[HSE06+SOC] CaSn2O5 [P-1], holes: Seebeck coefficient at 600 K (doping 1e+18 per cm³) = 812 μV/K, Seebeck coefficient at 600 K (doping 1e+19 per cm³) = 613 μV/K, Seebeck coefficient at 600 K (doping 1e+20 per cm³) = 415 μV/K, Seebeck coefficient at 600 K (doping 1e+21 per cm³) = 218 μV/K
[HSE06+SOC] rhombohedral As₂TeSe₂ [R3m], free carriers (electrons): Seebeck coefficient at 600 K (doping 1e+18 per cm³) = -486 μV/K, Seebeck coefficient at 600 K (doping 1e+19 per cm³) = -304 μV/K, Seebeck coefficient at 600 K (doping 1e+20 per cm³) = -158 μV/K, Seebeck coefficient at 600 K (doping 1e+21 per cm³) = -89 μV/K
[r2SCAN+SOC] tetragonal PTO, free carriers (electrons): Seebeck coefficient at 600 K (doping 1e+18 per cm³) = -670 μV/K, Seebeck coefficient at 600 K (doping 1e+19 per cm³) = -471 μV/K, Seebeck coefficient at 600 K (doping 1e+20 per cm³) = -273 μV/K, Seebeck coefficient at 600 K (doping 1e+21 per cm³) = -87 μV/K
[HSE06+SOC] Ba2Hf3O8 [C2/m], electrons: Seebeck coefficient at 600 K (doping 1e+18 per cm³) = -607 μV/K, Seebeck coefficient at 600 K (doping 1e+19 per cm³) = -411 μV/K, Seebeck coefficient at 600 K (doping 1e+20 per cm³) = -233 μV/K, Seebeck coefficient at 600 K (doping 1e+21 per cm³) = -104 μV/K
[HSE06+SOC] hexagonal YAuGe [P6₃mc], free carriers (electrons): Seebeck coefficient at 600 K (doping 1e+18 per cm³) = -25 μV/K, Seebeck coefficient at 600 K (doping 1e+19 per cm³) = -27 μV/K, Seebeck coefficient at 600 K (doping 1e+20 per cm³) = -41 μV/K, Seebeck coefficient at 600 K (doping 1e+21 per cm³) = -80 μV/K
[HSE06+SOC] rhombohedral magnesium zirconate (MgZrO₃) [R3c], free carriers (electrons): Seebeck coefficient at 600 K (doping 1e+18 per cm³) = -825 μV/K, Seebeck coefficient at 600 K (doping 1e+19 per cm³) = -626 μV/K, Seebeck coefficient at 600 K (doping 1e+20 per cm³) = -428 μV/K, Seebeck coefficient at 600 K (doping 1e+21 per cm³) = -232 μV/K
[r2SCAN+SOC] monoclinic strontium gallate (SrGa₂O₄) [P2₁/c], free carriers (electrons): Seebeck coefficient at 600 K (doping 1e+18 per cm³) = -456 μV/K, Seebeck coefficient at 600 K (doping 1e+19 per cm³) = -262 μV/K, Seebeck coefficient at 600 K (doping 1e+20 per cm³) = -99 μV/K
[HSE06+SOC] monoclinic Au₂HfTe₃ [C2/m], free carriers (electrons): Seebeck coefficient at 600 K (doping 1e+18 per cm³) = -643 μV/K, Seebeck coefficient at 600 K (doping 1e+19 per cm³) = -465 μV/K, Seebeck coefficient at 600 K (doping 1e+20 per cm³) = -271 μV/K, Seebeck coefficient at 600 K (doping 1e+21 per cm³) = -91 μV/K
[HSE06+SOC] tetragonal Mg₂AuGaSe₄ [I4̄2m], free carriers (electrons): Seebeck coefficient at 600 K (doping 1e+18 per cm³) = -347 μV/K, Seebeck coefficient at 600 K (doping 1e+19 per cm³) = -164 μV/K, Seebeck coefficient at 600 K (doping 1e+20 per cm³) = -50 μV/K
[HSE06+SOC] rhombohedral Bi₃SbTe₆ [R3̄m], valence-band holes: Seebeck coefficient at 600 K (doping 1e+18 per cm³) = 36 μV/K, Seebeck coefficient at 600 K (doping 1e+19 per cm³) = 126 μV/K, Seebeck coefficient at 600 K (doping 1e+20 per cm³) = 175 μV/K, Seebeck coefficient at 600 K (doping 1e+21 per cm³) = 55 μV/K
[r2SCAN+SOC] rhombohedral Ba₂BiNbO₆ [R3̄], valence-band holes: Seebeck coefficient at 600 K (doping 1e+18 per cm³) = 599 μV/K, Seebeck coefficient at 600 K (doping 1e+19 per cm³) = 402 μV/K, Seebeck coefficient at 600 K (doping 1e+20 per cm³) = 215 μV/K, Seebeck coefficient at 600 K (doping 1e+21 per cm³) = 83 μV/K
[HSE06+SOC] rhombohedral Ta₂Ru₃Sn₂ [R3m], free carriers (electrons): Seebeck coefficient at 600 K (doping 1e+18 per cm³) = -547 μV/K, Seebeck coefficient at 600 K (doping 1e+19 per cm³) = -351 μV/K, Seebeck coefficient at 600 K (doping 1e+20 per cm³) = -168 μV/K, Seebeck coefficient at 600 K (doping 1e+21 per cm³) = -58 μV/K
[HSE06+SOC] orthorhombic BaSrZnP₂ [Cmc2₁], valence-band holes: Seebeck coefficient at 600 K (doping 1e+18 per cm³) = 574 μV/K, Seebeck coefficient at 600 K (doping 1e+19 per cm³) = 380 μV/K, Seebeck coefficient at 600 K (doping 1e+20 per cm³) = 213 μV/K, Seebeck coefficient at 600 K (doping 1e+21 per cm³) = 84 μV/K
[HSE06+SOC] tetragonal BeCdSi₂As₄ [I4̄], valence-band holes: Seebeck coefficient at 600 K (doping 1e+18 per cm³) = 570 μV/K, Seebeck coefficient at 600 K (doping 1e+19 per cm³) = 377 μV/K, Seebeck coefficient at 600 K (doping 1e+20 per cm³) = 210 μV/K, Seebeck coefficient at 600 K (doping 1e+21 per cm³) = 98 μV/K
[r2SCAN+SOC] trigonal Ba₃CaTi₂O₈ [P3̄m1], free carriers (electrons): Seebeck coefficient at 600 K (doping 1e+18 per cm³) = -752 μV/K, Seebeck coefficient at 600 K (doping 1e+19 per cm³) = -554 μV/K, Seebeck coefficient at 600 K (doping 1e+20 per cm³) = -357 μV/K, Seebeck coefficient at 600 K (doping 1e+21 per cm³) = -172 μV/K
[HSE06+SOC] orthorhombic AuInSnSe₃ [Cmcm], free carriers (electrons): Seebeck coefficient at 600 K (doping 1e+18 per cm³) = -554 μV/K, Seebeck coefficient at 600 K (doping 1e+19 per cm³) = -379 μV/K, Seebeck coefficient at 600 K (doping 1e+20 per cm³) = -194 μV/K, Seebeck coefficient at 600 K (doping 1e+21 per cm³) = -62 μV/K
[r2SCAN+SOC] rhombohedral LiHoS₂ [R3̄m], valence-band holes: Seebeck coefficient at 600 K (doping 1e+18 per cm³) = 655 μV/K, Seebeck coefficient at 600 K (doping 1e+19 per cm³) = 457 μV/K, Seebeck coefficient at 600 K (doping 1e+20 per cm³) = 262 μV/K, Seebeck coefficient at 600 K (doping 1e+21 per cm³) = 108 μV/K
[HSE06+SOC] trigonal caesium aluminium sulfate (CsAl(SO₄)₂) [P3̄m1], free carriers (electrons): Seebeck coefficient at 600 K (doping 1e+18 per cm³) = -497 μV/K, Seebeck coefficient at 600 K (doping 1e+19 per cm³) = -301 μV/K, Seebeck coefficient at 600 K (doping 1e+20 per cm³) = -126 μV/K
[r2SCAN+SOC] Bi3InS6 [R3m], electrons (remark: The undoped crystal's own electrons and holes change the coefficient by 10 μV/K or more up to 10¹⁹ per cm³ at 900 K, and the second set's often at heavier doping and lower temperature too. Those values hang on the gap, and on giving electrons and holes the same relaxation time. r2SCAN usually makes a gap too narrow. HSE06 gives these bands a gap of 0.81 eV): Seebeck coefficient at 600 K (doping 1e+18 per cm³) = -440 μV/K, Seebeck coefficient at 600 K (doping 1e+19 per cm³) = -251 μV/K, Seebeck coefficient at 600 K (doping 1e+20 per cm³) = -80 μV/K
[HSE06+SOC] rhombohedral Zn₃Al₂Se₆ [R3], free carriers (electrons): Seebeck coefficient at 600 K (doping 1e+18 per cm³) = -362 μV/K, Seebeck coefficient at 600 K (doping 1e+19 per cm³) = -176 μV/K, Seebeck coefficient at 600 K (doping 1e+20 per cm³) = -56 μV/K
[r2SCAN+SOC] tetragonal BaCuTeF [P4/nmm], valence-band holes (remark: The undoped crystal's own electrons and holes change the coefficient by 10 μV/K or more up to 10¹⁸ per cm³ at 900 K, and the second set's often at heavier doping and lower temperature too. Those values hang on the gap, and on giving electrons and holes the same relaxation time. r2SCAN usually makes a gap too narrow. HSE06 gives these bands a gap of 1.72 eV): Seebeck coefficient at 600 K (doping 1e+18 per cm³) = 576 μV/K, Seebeck coefficient at 600 K (doping 1e+19 per cm³) = 378 μV/K, Seebeck coefficient at 600 K (doping 1e+20 per cm³) = 190 μV/K, Seebeck coefficient at 600 K (doping 1e+21 per cm³) = 78 μV/K
[HSE06] type-II clathrate germanium, free carriers (electrons): Seebeck coefficient at 600 K (doping 1e+18 per cm³) = -493 μV/K, Seebeck coefficient at 600 K (doping 1e+19 per cm³) = -298 μV/K, Seebeck coefficient at 600 K (doping 1e+20 per cm³) = -124 μV/K
[HSE06+SOC] triclinic BaGa₂SiS₆ [P1], valence-band holes: Seebeck coefficient at 600 K (doping 1e+18 per cm³) = 764 μV/K, Seebeck coefficient at 600 K (doping 1e+19 per cm³) = 566 μV/K, Seebeck coefficient at 600 K (doping 1e+20 per cm³) = 368 μV/K, Seebeck coefficient at 600 K (doping 1e+21 per cm³) = 173 μV/K
[HSE06+SOC] triclinic SrPS₄ [P1̄], free carriers (electrons): Seebeck coefficient at 600 K (doping 1e+18 per cm³) = -722 μV/K, Seebeck coefficient at 600 K (doping 1e+19 per cm³) = -524 μV/K, Seebeck coefficient at 600 K (doping 1e+20 per cm³) = -327 μV/K, Seebeck coefficient at 600 K (doping 1e+21 per cm³) = -131 μV/K
[r2SCAN+SOC] tetragonal Ba₂Ca₂Sb₂O [I4/mmm], valence-band holes (remark: The undoped crystal's own electrons and holes change the coefficient by 10 μV/K or more up to 10¹⁸ per cm³ at 600 K and up to 10¹⁹ at 900 K, and the second set's often at heavier doping and lower temperature too. Those values hang on the gap, and on giving electrons and holes the same relaxation time. r2SCAN usually makes a gap too narrow. HSE06 gives these bands a gap of 0.72 eV): Seebeck coefficient at 600 K (doping 1e+18 per cm³) = 445 μV/K, Seebeck coefficient at 600 K (doping 1e+19 per cm³) = 267 μV/K, Seebeck coefficient at 600 K (doping 1e+20 per cm³) = 104 μV/K, Seebeck coefficient at 600 K (doping 1e+21 per cm³) = 47 μV/K
[r2SCAN+SOC] orthorhombic Y₃AsO₇ [Cmcm], free carriers (electrons): Seebeck coefficient at 600 K (doping 1e+18 per cm³) = -545 μV/K, Seebeck coefficient at 600 K (doping 1e+19 per cm³) = -349 μV/K, Seebeck coefficient at 600 K (doping 1e+20 per cm³) = -166 μV/K, Seebeck coefficient at 600 K (doping 1e+21 per cm³) = -52 μV/K
[r2SCAN+SOC] α-bismuth(III) selenide, free carriers (electrons) (remark: The undoped crystal's own electrons and holes change the coefficient by 10 μV/K or more up to 10¹⁸ per cm³ at 300 K, up to 10¹⁹ at 600 K and up to 10¹⁹ at 900 K, and the second set's often at heavier doping and lower temperature too. Those values hang on the gap, and on giving electrons and holes the same relaxation time. r2SCAN usually makes a gap too narrow. HSE06 gives these bands a gap of 0.09 eV): Seebeck coefficient at 600 K (doping 1e+19 per cm³) = -141 μV/K, Seebeck coefficient at 600 K (doping 1e+20 per cm³) = -88 μV/K
[r2SCAN+SOC] trigonal thallium pyrovanadate (Tl₄V₂O₇) [P3̄m1], free carriers (electrons): Seebeck coefficient at 600 K (doping 1e+18 per cm³) = -632 μV/K, Seebeck coefficient at 600 K (doping 1e+19 per cm³) = -434 μV/K, Seebeck coefficient at 600 K (doping 1e+20 per cm³) = -239 μV/K, Seebeck coefficient at 600 K (doping 1e+21 per cm³) = -83 μV/K
[r2SCAN+SOC] zinc-blende silver(I) iodide, valence-band holes: Seebeck coefficient at 600 K (doping 1e+18 per cm³) = 605 μV/K, Seebeck coefficient at 600 K (doping 1e+19 per cm³) = 407 μV/K, Seebeck coefficient at 600 K (doping 1e+20 per cm³) = 217 μV/K, Seebeck coefficient at 600 K (doping 1e+21 per cm³) = 78 μV/K
[HSE06+SOC] trigonal BaSr₂As₂ [P3̄m1], valence-band holes: Seebeck coefficient at 600 K (doping 1e+18 per cm³) = 764 μV/K, Seebeck coefficient at 600 K (doping 1e+19 per cm³) = 566 μV/K, Seebeck coefficient at 600 K (doping 1e+20 per cm³) = 368 μV/K, Seebeck coefficient at 600 K (doping 1e+21 per cm³) = 173 μV/K
[HSE06+SOC] PdSnS3 [C2/m], holes: Seebeck coefficient at 600 K (doping 1e+18 per cm³) = 593 μV/K, Seebeck coefficient at 600 K (doping 1e+19 per cm³) = 395 μV/K, Seebeck coefficient at 600 K (doping 1e+20 per cm³) = 202 μV/K, Seebeck coefficient at 600 K (doping 1e+21 per cm³) = 64 μV/K
[r2SCAN+SOC] alpha-magnesium orthogermanate, free carriers (electrons): Seebeck coefficient at 600 K (doping 1e+18 per cm³) = -466 μV/K, Seebeck coefficient at 600 K (doping 1e+19 per cm³) = -272 μV/K, Seebeck coefficient at 600 K (doping 1e+20 per cm³) = -107 μV/K